wurtzite GaAs (space group P63mc); r2SCAN; root mean square atomic displacement (Ga, ∥ c, 298 K) 0.091 Å; Ga RMS displacement ⊥ c at 298 K 0.090 Å; root mean square atomic displacement (As, ∥ c, 298 K) 0.082 Å; As RMS displacement ⊥ c at 298 K 0.083 Å
Ba3Si4P6 (space group P21/m); r2SCAN; root-mean-square displacement of phosphorus atoms along a at 298 K 0.083 Å; root-mean-square displacement of phosphorus atoms along b at 298 K 0.120 Å; root mean square atomic displacement (P, ∥ c, 298 K) 0.094 Å
MgSrSe2 (space group R-3m); r2SCAN+rVV10; root mean square atomic displacement (Sr, ∥ c, 298 K) 0.101 Å; Sr RMS displacement ⊥ c at 298 K 0.093 Å; root mean square atomic displacement (Mg, ∥ c, 298 K) 0.111 Å; Mg RMS displacement ⊥ c at 298 K 0.117 Å; root mean square atomic displacement (Se, ∥ c, 298 K) 0.090 Å; Se RMS displacement ⊥ c at 298 K 0.093 Å
Zn2SnSiAs4 (space group I-4); r2SCAN; root mean square atomic displacement (Zn, ∥ c, 298 K) 0.107 Å; Zn RMS displacement ⊥ c at 298 K 0.107 Å; root mean square atomic displacement (Sn, ∥ c, 298 K) 0.090 Å; Sn RMS displacement ⊥ c at 298 K 0.092 Å; root mean square atomic displacement (Si, ∥ c, 298 K) 0.085 Å; Si RMS displacement ⊥ c at 298 K 0.088 Å
TiAl2MnO6 (space group R3); r2SCAN+U; root mean square atomic displacement (O, ∥ c, 298 K) 0.069 Å; O RMS displacement ⊥ c at 298 K 0.065 Å
SnCs2S3 (space group C2/m); r2SCAN+rVV10; root-mean-square displacement of sulfur atoms along a at 298 K 0.194 Å; root-mean-square displacement of sulfur atoms along b at 298 K 0.182 Å; root mean square atomic displacement (S, ∥ c, 298 K) 0.167 Å
beta1-ZnNi; r2SCAN; root mean square atomic displacement (Ni, ∥ c, 298 K) 0.081 Å; Ni RMS displacement ⊥ c at 298 K 0.077 Å; root mean square atomic displacement (Zn, ∥ c, 298 K) 0.081 Å; Zn RMS displacement ⊥ c at 298 K 0.074 Å
LaAlP2O8 (space group P-3); r2SCAN; root mean square atomic displacement (La, ∥ c, 298 K) 0.065 Å; La RMS displacement ⊥ c at 298 K 0.105 Å; root mean square atomic displacement (Al, ∥ c, 298 K) 0.064 Å; Al RMS displacement ⊥ c at 298 K 0.065 Å; root mean square atomic displacement (P, ∥ c, 298 K) 0.066 Å; P RMS displacement ⊥ c at 298 K 0.061 Å
ordered AgGa0.5Al0.5S2 (space group I-4); r2SCAN; root mean square atomic displacement (S, ∥ c, 298 K) 0.119 Å; S RMS displacement ⊥ c at 298 K 0.108 Å
Fe6Ga5 (space group C2/m); r2SCAN; root-mean-square displacement of iron atoms along a at 298 K 0.077 Å; root-mean-square displacement of iron atoms along b at 298 K 0.080 Å; root mean square atomic displacement (Fe, ∥ c, 298 K) 0.078 Å; root-mean-square displacement of gallium atoms along a at 298 K 0.086 Å; root-mean-square displacement of gallium atoms along b at 298 K 0.088 Å; root mean square atomic displacement (Ga, ∥ c, 298 K) 0.092 Å
GaMnYO5 (space group Pbam); r2SCAN+U; root-mean-square displacement of gallium atoms along a at 298 K 0.059 Å; root-mean-square displacement of gallium atoms along b at 298 K 0.058 Å; root mean square atomic displacement (Ga, ∥ c, 298 K) 0.056 Å; root-mean-square displacement of oxygen atoms along a at 298 K 0.075 Å; root-mean-square displacement of oxygen atoms along b at 298 K 0.071 Å; root mean square atomic displacement (O, ∥ c, 298 K) 0.064 Å
Ag2TiI6O18 (space group R-3); r2SCAN; root mean square atomic displacement (O, ∥ c, 298 K) 0.124 Å; O RMS displacement ⊥ c at 298 K 0.128 Å
Ba4YMn3O12 (space group R-3m); r2SCAN+U; root mean square atomic displacement (Ba, ∥ c, 298 K) 0.104 Å; Ba RMS displacement ⊥ c at 298 K 0.087 Å; root mean square atomic displacement (Y, ∥ c, 298 K) 0.065 Å; Y RMS displacement ⊥ c at 298 K 0.068 Å; root mean square atomic displacement (Mn, ∥ c, 298 K) 0.069 Å; Mn RMS displacement ⊥ c at 298 K 0.066 Å
FeBiLaCaO6 (space group Pc); r2SCAN+U; root-mean-square displacement of oxygen atoms along a at 298 K 0.093 Å; root-mean-square displacement of oxygen atoms along b at 298 K 0.094 Å; root mean square atomic displacement (O, ∥ c, 298 K) 0.097 Å
In5CuS8 (space group C2); r2SCAN; root-mean-square displacement of sulfur atoms along a at 298 K 0.120 Å; root-mean-square displacement of sulfur atoms along b at 298 K 0.118 Å; root mean square atomic displacement (S, ∥ c, 298 K) 0.116 Å
Zr2CuGe4 (space group Cmcm); r2SCAN; root-mean-square displacement of zirconium atoms along a at 298 K 0.062 Å; root-mean-square displacement of zirconium atoms along b at 298 K 0.063 Å; root mean square atomic displacement (Zr, ∥ c, 298 K) 0.062 Å; root-mean-square displacement of copper atoms along a at 298 K 0.081 Å; root-mean-square displacement of copper atoms along b at 298 K 0.083 Å; root mean square atomic displacement (Cu, ∥ c, 298 K) 0.081 Å
Pt2PdFeO6 (space group Cmmm); r2SCAN+U; root-mean-square displacement of iron atoms along a at 298 K 0.093 Å; root-mean-square displacement of iron atoms along b at 298 K 0.074 Å; root mean square atomic displacement (Fe, ∥ c, 298 K) 0.072 Å; root-mean-square displacement of palladium atoms along a at 298 K 0.053 Å; root-mean-square displacement of palladium atoms along b at 298 K 0.052 Å; root mean square atomic displacement (Pd, ∥ c, 298 K) 0.062 Å
MnPS3 (space group C2/m); r2SCAN+rVV10; root-mean-square displacement of manganese atoms along a at 298 K 0.108 Å; root-mean-square displacement of manganese atoms along b at 298 K 0.107 Å; root mean square atomic displacement (Mn, ∥ c, 298 K) 0.149 Å; root-mean-square displacement of phosphorus atoms along a at 298 K 0.084 Å; root-mean-square displacement of phosphorus atoms along b at 298 K 0.085 Å; root mean square atomic displacement (P, ∥ c, 298 K) 0.111 Å
ordered Ba0.5Ca0.5HPO4 (space group P21/c); r2SCAN; root-mean-square displacement of hydrogen atoms along a at 298 K 0.153 Å; root-mean-square displacement of hydrogen atoms along b at 298 K 0.123 Å; root mean square atomic displacement (H, ∥ c, 298 K) 0.148 Å; root-mean-square displacement of phosphorus atoms along a at 298 K 0.081 Å; root-mean-square displacement of phosphorus atoms along b at 298 K 0.078 Å; root mean square atomic displacement (P, ∥ c, 298 K) 0.082 Å
Sr3Te2Se (space group Immm); r2SCAN+rVV10; root-mean-square displacement of strontium atoms along a at 298 K 0.104 Å; root-mean-square displacement of strontium atoms along b at 298 K 0.109 Å; root mean square atomic displacement (Sr, ∥ c, 298 K) 0.105 Å; root-mean-square displacement of tellurium atoms along a at 298 K 0.102 Å; root-mean-square displacement of tellurium atoms along b at 298 K 0.099 Å; root mean square atomic displacement (Te, ∥ c, 298 K) 0.101 Å
Al2SrSe2S2 (space group Cccm); r2SCAN+rVV10; root-mean-square displacement of selenium atoms along a at 298 K 0.093 Å; root-mean-square displacement of selenium atoms along b at 298 K 0.119 Å; root mean square atomic displacement (Se, ∥ c, 298 K) 0.094 Å; root-mean-square displacement of sulfur atoms along a at 298 K 0.095 Å; root-mean-square displacement of sulfur atoms along b at 298 K 0.096 Å; root mean square atomic displacement (S, ∥ c, 298 K) 0.117 Å
Fe2LaP2 (space group I4/mmm); r2SCAN; root mean square atomic displacement (La, ∥ c, 298 K) 0.086 Å; La RMS displacement ⊥ c at 298 K 0.078 Å; root mean square atomic displacement (Fe, ∥ c, 298 K) 0.090 Å; Fe RMS displacement ⊥ c at 298 K 0.072 Å; root mean square atomic displacement (P, ∥ c, 298 K) 0.087 Å; P RMS displacement ⊥ c at 298 K 0.078 Å
Sr2ZnPtO6 (space group R-3); r2SCAN; root mean square atomic displacement (Sr, ∥ c, 298 K) 0.095 Å; Sr RMS displacement ⊥ c at 298 K 0.095 Å; root mean square atomic displacement (Zn, ∥ c, 298 K) 0.077 Å; Zn RMS displacement ⊥ c at 298 K 0.077 Å; root mean square atomic displacement (Pt, ∥ c, 298 K) 0.062 Å; Pt RMS displacement ⊥ c at 298 K 0.061 Å
WYN3 (space group Cmcm); r2SCAN; root-mean-square displacement of nitrogen atoms along a at 298 K 0.071 Å; root-mean-square displacement of nitrogen atoms along b at 298 K 0.087 Å; root mean square atomic displacement (N, ∥ c, 298 K) 0.074 Å